First-principles data

r2SCAN gives Mn3Co4Sb (I4/mmm, no. 139) a N(EF) with SOC of 0.41 per eV per atom.

r2SCAN+rVV10 with HSE06 band edges gives Se on Zn's site in Zn2TeSe (I-42d) a transition level ε(−/2−) measured from the VBM of 1.51 eV and a transition level ε(−/2−) measured down from the CBM of 0.78 eV.